crystal & symmetry & method & remark & result \\
\hline
AgTiVO5 & C2/c & r2SCAN with spin–orbit coupling & The undoped crystal's own electrons and holes change the coefficient by 10 μV/K or more up to 10¹⁸ per cm³ at 900 K, and the second set's often at heavier doping and lower temperature too. Those values hang on the gap, and on giving electrons and holes the same relaxation time. r2SCAN usually makes a gap too narrow. HSE06 gives these bands a gap of 2.74 eV; The holes are so heavy that they may hop rather than move in bands, which the calculation assumes & undoped conductivity over relaxation time (900 K) 0.00083 ×10¹⁸ per Ω m s \\
SnP4 & No. 14 & r2SCAN with spin–orbit coupling & The undoped crystal's own electrons and holes change the coefficient by 10 μV/K or more up to 10²⁰ per cm³ at 300 K, up to 10²⁰ at 600 K and up to 10²¹ at 900 K, and the second set's often at heavier doping and lower temperature too. Those values, of which some even have their sign reversed, hang on the overlap, and on giving electrons and holes the same relaxation time. r2SCAN can close a real gap. HSE06 gives these bands no gap & undoped conductivity over relaxation time (third, 300 K) 21 ×10¹⁸ per Ω m s; undoped conductivity over relaxation time (third, 600 K) 25 ×10¹⁸ per Ω m s; undoped conductivity over relaxation time (third, 900 K) 31 ×10¹⁸ per Ω m s \\
Cu2CdSiTe2S2 & C2 & r2SCAN with spin–orbit coupling & The undoped crystal's own electrons and holes change the coefficient by 10 μV/K or more up to 10¹⁸ per cm³ at 900 K, and the second set's often at heavier doping and lower temperature too. Those values hang on the gap, and on giving electrons and holes the same relaxation time. r2SCAN usually makes a gap too narrow. HSE06 gives these bands a gap of 1.55 eV & undoped conductivity over relaxation time (best conducting, 600 K) 0.00040 ×10¹⁸ per Ω m s; undoped conductivity over relaxation time (best conducting, 900 K) 0.017 ×10¹⁸ per Ω m s; undoped conductivity over relaxation time (second, 600 K) 0.00037 ×10¹⁸ per Ω m s; undoped conductivity over relaxation time (second, 900 K) 0.017 ×10¹⁸ per Ω m s; undoped conductivity over relaxation time (third, 600 K) 0.00028 ×10¹⁸ per Ω m s; undoped conductivity over relaxation time (third, 900 K) 0.013 ×10¹⁸ per Ω m s \\
CaAg2SnS4 & No. 121 & r2SCAN with spin–orbit coupling & - & undoped conductivity over relaxation time (900 K) 0.0014 ×10¹⁸ per Ω m s \\
zinc-blende BP & F-43m & HSE06 with spin–orbit coupling & - & undoped conductivity over relaxation time (900 K) 9e-05 ×10¹⁸ per Ω m s \\
InMo3Se3 & No. 176 & r2SCAN with spin–orbit coupling & The undoped crystal's own electrons and holes change the coefficient by 10 μV/K or more up to 10²⁰ per cm³ at 300 K, up to 10²⁰ at 600 K and up to 10²⁰ at 900 K, and the second set's often at heavier doping and lower temperature too. Those values, of which some even have their sign reversed, hang on the overlap, and on giving electrons and holes the same relaxation time. r2SCAN can close a real gap. HSE06 gives these bands no gap & undoped conductivity over relaxation time (a, 300 K) 0.52 ×10¹⁸ per Ω m s; undoped conductivity over relaxation time (a, 600 K) 0.51 ×10¹⁸ per Ω m s; undoped conductivity over relaxation time (a, 900 K) 0.57 ×10¹⁸ per Ω m s; undoped conductivity over relaxation time (c, 300 K) 170 ×10¹⁸ per Ω m s; undoped conductivity over relaxation time (c, 600 K) 190 ×10¹⁸ per Ω m s; undoped conductivity over relaxation time (c, 900 K) 190 ×10¹⁸ per Ω m s \\
ordered Sn0.5Ge0.5S & No. 26 & HSE06 with spin–orbit coupling & - & undoped conductivity over relaxation time (a, 600 K) 2.1e-05 ×10¹⁸ per Ω m s; undoped conductivity over relaxation time (a, 900 K) 0.0025 ×10¹⁸ per Ω m s; undoped conductivity over relaxation time (b, 600 K) 2.2e-05 ×10¹⁸ per Ω m s; undoped conductivity over relaxation time (b, 900 K) 0.0026 ×10¹⁸ per Ω m s; undoped conductivity over relaxation time (c, 900 K) 0.0026 ×10¹⁸ per Ω m s \\
HfCu2P2 & No. 164 & r2SCAN with spin–orbit coupling & The undoped crystal's own electrons and holes change the coefficient by 10 μV/K or more up to 10²¹ per cm³ at 300 K, up to 10²¹ at 600 K and up to 10²¹ at 900 K, and the second set's often at heavier doping and lower temperature too. Those values, of which some even have their sign reversed, hang on the overlap, and on giving electrons and holes the same relaxation time. r2SCAN can close a real gap & undoped conductivity over relaxation time (300 K) 130 ×10¹⁸ per Ω m s; undoped conductivity over relaxation time (600 K) 130 ×10¹⁸ per Ω m s; undoped conductivity over relaxation time (900 K) 140 ×10¹⁸ per Ω m s \\
Ti3GaC2 & P63/mmc & r2SCAN with spin–orbit coupling & The undoped crystal's own electrons and holes change the coefficient by 10 μV/K or more up to 10²¹ per cm³ at 300 K, up to 10²¹ at 600 K and up to 10²¹ at 900 K, and the second set's often at heavier doping and lower temperature too. Those values hang on the overlap, and on giving electrons and holes the same relaxation time. r2SCAN can close a real gap. HSE06 gives these bands no gap & undoped conductivity over relaxation time (a, 300 K) 360 ×10¹⁸ per Ω m s; undoped conductivity over relaxation time (a, 600 K) 360 ×10¹⁸ per Ω m s; undoped conductivity over relaxation time (a, 900 K) 350 ×10¹⁸ per Ω m s \\
Hf3PN6 & Cmc21 & HSE06 with spin–orbit coupling & - & undoped conductivity over relaxation time (a, 300 K) 2.6 ×10¹⁸ per Ω m s; undoped conductivity over relaxation time (a, 600 K) 2.7 ×10¹⁸ per Ω m s; undoped conductivity over relaxation time (a, 900 K) 2.8 ×10¹⁸ per Ω m s; undoped conductivity over relaxation time (b, 300 K) 3.5 ×10¹⁸ per Ω m s; undoped conductivity over relaxation time (b, 600 K) 3.6 ×10¹⁸ per Ω m s; undoped conductivity over relaxation time (b, 900 K) 3.7 ×10¹⁸ per Ω m s \\
BaAu2GeSeS3 & No. 1 & r2SCAN with spin–orbit coupling & The undoped crystal's own electrons and holes change the coefficient by 10 μV/K or more up to 10¹⁸ per cm³ at 900 K, and the second set's often at heavier doping and lower temperature too. Those values hang on the gap, and on giving electrons and holes the same relaxation time. r2SCAN usually makes a gap too narrow. HSE06 gives these bands a gap of 1.44 eV & undoped conductivity over relaxation time (best conducting, 600 K) 0.00032 ×10¹⁸ per Ω m s; undoped conductivity over relaxation time (best conducting, 900 K) 0.014 ×10¹⁸ per Ω m s; undoped conductivity over relaxation time (second, 600 K) 0.00025 ×10¹⁸ per Ω m s; undoped conductivity over relaxation time (second, 900 K) 0.011 ×10¹⁸ per Ω m s; undoped conductivity over relaxation time (third, 600 K) 0.00023 ×10¹⁸ per Ω m s; undoped conductivity over relaxation time (third, 900 K) 0.010 ×10¹⁸ per Ω m s \\
BiTeS & No. 12 & r2SCAN with spin–orbit coupling & The undoped crystal's own electrons and holes change the coefficient by 10 μV/K or more up to 10²⁰ per cm³ at 300 K, up to 10²⁰ at 600 K and up to 10²¹ at 900 K, and the second set's often at heavier doping and lower temperature too. Those values, of which some even have their sign reversed, hang on the overlap, and on giving electrons and holes the same relaxation time. r2SCAN can close a real gap. HSE06 gives these bands no gap & undoped conductivity over relaxation time (300 K) 25 ×10¹⁸ per Ω m s; undoped conductivity over relaxation time (600 K) 32 ×10¹⁸ per Ω m s; undoped conductivity over relaxation time (900 K) 42 ×10¹⁸ per Ω m s \\
Cu2HgSnSe2S2 & No. 5 & r2SCAN with spin–orbit coupling & The undoped crystal's own electrons and holes change the coefficient by 10 μV/K or more up to 10¹⁹ per cm³ at 300 K, up to 10²⁰ at 600 K and up to 10²⁰ at 900 K, and the second set's often at heavier doping and lower temperature too. Those values, of which some even have their sign reversed, hang on the gap, and on giving electrons and holes the same relaxation time. r2SCAN can close a real gap. HSE06 gives these bands a gap of 0.49 eV & undoped conductivity over relaxation time (third, 300 K) 0.70 ×10¹⁸ per Ω m s; undoped conductivity over relaxation time (third, 600 K) 2.0 ×10¹⁸ per Ω m s; undoped conductivity over relaxation time (third, 900 K) 4.0 ×10¹⁸ per Ω m s \\
Cd2ZnTe2Se & No. 36 & r2SCAN with spin–orbit coupling & - & undoped conductivity over relaxation time (600 K) 3.5e-05 ×10¹⁸ per Ω m s; undoped conductivity over relaxation time (900 K) 0.0030 ×10¹⁸ per Ω m s \\
Ca2RhTaO6 & No. 14 & r2SCAN with spin–orbit coupling & The undoped crystal's own electrons and holes change the coefficient by 10 μV/K or more up to 10¹⁸ per cm³ at 900 K, and the second set's often at heavier doping and lower temperature too. Those values hang on the gap, and on giving electrons and holes the same relaxation time. r2SCAN usually makes a gap too narrow. HSE06 gives these bands a gap of 2.93 eV; The holes are so heavy that they may hop rather than move in bands, which the calculation assumes & undoped conductivity over relaxation time (900 K) 0.0022 ×10¹⁸ per Ω m s \\
Dy2O2Te & I4/mmm & r2SCAN with spin–orbit coupling & - & undoped conductivity over relaxation time (a, 900 K) 0.0070 ×10¹⁸ per Ω m s; undoped conductivity over relaxation time (c, 900 K) 0.00030 ×10¹⁸ per Ω m s \\
Ag3PO4 & C2/c & r2SCAN with spin–orbit coupling & The undoped crystal's own electrons and holes change the coefficient by 10 μV/K or more up to 10¹⁸ per cm³ at 600 K and up to 10¹⁹ at 900 K, and the second set's often at heavier doping and lower temperature too. Those values, of which some even have their sign reversed, hang on the gap, and on giving electrons and holes the same relaxation time. r2SCAN usually makes a gap too narrow. HSE06 gives these bands a gap of 1.76 eV & undoped conductivity over relaxation time (best conducting, 600 K) 0.0067 ×10¹⁸ per Ω m s; undoped conductivity over relaxation time (best conducting, 900 K) 0.14 ×10¹⁸ per Ω m s; undoped conductivity over relaxation time (second, 600 K) 0.0043 ×10¹⁸ per Ω m s; undoped conductivity over relaxation time (second, 900 K) 0.090 ×10¹⁸ per Ω m s; undoped conductivity over relaxation time (third, 600 K) 0.0030 ×10¹⁸ per Ω m s; undoped conductivity over relaxation time (third, 900 K) 0.063 ×10¹⁸ per Ω m s \\
BaAg2ZrS4 & No. 23 & r2SCAN with spin–orbit coupling & - & undoped conductivity over relaxation time (a, 600 K) 0.00012 ×10¹⁸ per Ω m s; undoped conductivity over relaxation time (a, 900 K) 0.0076 ×10¹⁸ per Ω m s; undoped conductivity over relaxation time (b, 600 K) 8.9e-05 ×10¹⁸ per Ω m s; undoped conductivity over relaxation time (b, 900 K) 0.0059 ×10¹⁸ per Ω m s; undoped conductivity over relaxation time (c, 600 K) 0.00015 ×10¹⁸ per Ω m s; undoped conductivity over relaxation time (c, 900 K) 0.0097 ×10¹⁸ per Ω m s \\
V2O5 (vanadium(V) oxide) & No. 12 & r2SCAN with spin–orbit coupling & - & undoped conductivity over relaxation time (900 K) 9.6e-05 ×10¹⁸ per Ω m s \\
InSiTe3 & P-31m & r2SCAN with spin–orbit coupling & The undoped crystal's own electrons and holes change the coefficient by 10 μV/K or more up to 10¹⁸ per cm³ at 600 K and up to 10¹⁹ at 900 K, and the second set's often at heavier doping and lower temperature too. Those values, of which some even have their sign reversed, hang on the gap, and on giving electrons and holes the same relaxation time. r2SCAN usually makes a gap too narrow. HSE06 gives these bands a gap of 0.81 eV & undoped conductivity over relaxation time (a, 300 K) 4.4e-05 ×10¹⁸ per Ω m s; undoped conductivity over relaxation time (a, 600 K) 0.029 ×10¹⁸ per Ω m s; undoped conductivity over relaxation time (a, 900 K) 0.36 ×10¹⁸ per Ω m s; undoped conductivity over relaxation time (c, 300 K) 2.6e-05 ×10¹⁸ per Ω m s; undoped conductivity over relaxation time (c, 600 K) 0.022 ×10¹⁸ per Ω m s; undoped conductivity over relaxation time (c, 900 K) 0.32 ×10¹⁸ per Ω m s \\
ZnSiSb2 & I-42d & HSE06 with spin–orbit coupling & - & undoped conductivity over relaxation time (a, 600 K) 0.00031 ×10¹⁸ per Ω m s; undoped conductivity over relaxation time (a, 900 K) 0.018 ×10¹⁸ per Ω m s; undoped conductivity over relaxation time (c, 600 K) 0.00034 ×10¹⁸ per Ω m s; undoped conductivity over relaxation time (c, 900 K) 0.019 ×10¹⁸ per Ω m s \\
anti-Ruddlesden–Popper Ca4Bi2O & - & HSE06 with spin–orbit coupling & - & undoped conductivity over relaxation time (600 K) 0.00063 ×10¹⁸ per Ω m s; undoped conductivity over relaxation time (900 K) 0.020 ×10¹⁸ per Ω m s \\
Sc2GeS4 & Pnma & HSE06 with spin–orbit coupling & - & undoped conductivity over relaxation time (a, 900 K) 2.8e-05 ×10¹⁸ per Ω m s; undoped conductivity over relaxation time (b, 900 K) 8.8e-05 ×10¹⁸ per Ω m s; undoped conductivity over relaxation time (c, 900 K) 4e-05 ×10¹⁸ per Ω m s \\
ordered CdSe0.25S0.75 & No. 160 & r2SCAN with spin–orbit coupling & - & undoped conductivity over relaxation time (600 K) 7.3e-05 ×10¹⁸ per Ω m s; undoped conductivity over relaxation time (900 K) 0.0047 ×10¹⁸ per Ω m s \\